Rb5LiNiSi2O8 in C2/c (at 300 K) was studied in r2SCAN+U, where its frequency at 50% cumulative lattice thermal conductivity for 100 nm grains equals 82 cm⁻¹ and its frequency at 90% cumulative lattice thermal conductivity for 100 nm grains equals 482 cm⁻¹.